DFT results

When Ti2MnNiIr2Ga2 (P-4m2) is calculated with r2SCAN + spin-orbit coupling, the spin magnetization μ₀M is 0.27 T.